Simulation summary

[DD-RSH-CAM] Ba3Al4O9 [P-1], O self-interstitial (remark: further charges may be stable): ε(2-/0) − E_v = 4.21 eV, E_c − ε(2-/0) = 3.26 eV
[DFT-r2SCAN] ErMnGe [Pnma]: G = 55.8 GPa, E = 138 GPa, Poisson ratio (ν) = 0.23, D_calc = 8.46 g/cm³, bulk modulus B = 85.0 GPa, universal anisotropy = 0.52
[MACE-MPA-0 (machine-learned potential)] Cd3WN4 [I-42m]: formation energy per atom = 0.0 eV/atom
[r2SCAN+rVV10] CuAuSe2 [C2/m]: number of electrons in occupied 3d states per Cu atom = 9.5, occupied Cu 3d band centre relative to E_F = -3.25 eV, number of electrons in occupied 5d states per Au atom = 9.6, occupied Au 5d band centre relative to E_F = -3.67 eV, number of electrons in occupied 4p states per Se atom = 4.5, occupied Se 4p band centre relative to E_F = -3.65 eV
[rigid-ion Morse (force field)] BaSr2O3 [Immm]: lowest ω_opt(Γ) (< 0 if imaginary) = -95.01 cm-1
[DFT-r2SCAN] Ba6Nb2O11 [P1]: elastic stiffness C44 = 41.0 GPa, elastic stiffness C55 = 37.0 GPa, elastic stiffness C66 = 33.5 GPa, elastic stiffness C14 = 0.0 GPa, elastic stiffness C15 = -0.9 GPa, elastic stiffness C16 = 4.3 GPa
[r2SCAN with spin–orbit coupling] YSe2 [P21/c], electrons (remark: The undoped crystal's own electrons and holes change the coefficient by 10 μV/K or more up to 10¹⁸ per cm³ at 300 K, up to 10¹⁹ at 600 K and up to 10²⁰ at 900 K, and the second set's often at heavier doping and lower temperature too. Those values, of which some even have their sign reversed, hang on the gap, and on giving electrons and holes the same relaxation time. r2SCAN usually makes a gap too narrow. HSE06 gives these bands a gap of 0.54 eV): (S²σ/τ)_max at room temperature = 5.8 ×10¹⁰ W/(m K² s), (S²σ/τ)_max at T = 600 K = 19 ×10¹⁰ W/(m K² s), (S²σ/τ)_max at T = 900 K = 33 ×10¹⁰ W/(m K² s)
[DFT-r2SCAN] Nb14S5 [Pnma]: vibrational free energy F_vib at T = 50 K = 39 meV atom⁻¹, vibrational free energy F_vib at T = 100 K = 37 meV atom⁻¹, vibrational free energy F_vib at T = 200 K = 23 meV atom⁻¹, vibrational free energy F_vib at T = 298 K = -1 meV atom⁻¹, vibrational free energy F_vib at T = 600 K = -116 meV atom⁻¹, vibrational free energy F_vib at T = 1000 K = -327 meV atom⁻¹
[DFT-HSE06] K2AgAuS2 [C2/m]: calculated VBM–CBM gap = 3.0 eV
[DFT-r2SCAN] Ta3V2Ge3 [P63/mcm]: N(E_F) including spin-orbit coupling = 0.61 per eV per atom
[DFT-HSE06] B1 InAs, -4.5% uniaxial strain along [110]: lowest ω_opt(Γ) (< 0 if imaginary) = 97.66 cm-1
[DFT-r2SCAN] hexagonal Ni2P: nickel phonon band centre = 174 cm-1, phosphorus phonon band centre = 317 cm-1
[r2SCAN+rVV10 with HSE06 band edges] LaSb3Te6 [P21/m], Sb on the Te site, site 2e at 0.13 0.25 0.48, in the growth that favours it most: defect formation energy E^f for a mid-gap Fermi level = 0.24 eV
[DFT-r2SCAN] Ca4Pd [I41/amd]: L* = 86, a* = 1, b* (CIELAB color) = 11, CIELAB chroma = 11
[r2SCAN+rVV10] tetragonal MoO2 (100) on a cubic ZrC (100) substrate: interface separation energy = 1.06 J m-2, shortest interatomic distance across the interface = 2.00 angstrom, junction contact potential = 1.58 eV
[r2SCAN with HSE06 band edges] GaAs, Fe substituting for Ga: PL FWHM (300 K, electron capture, initial charge 0) = 0.20 eV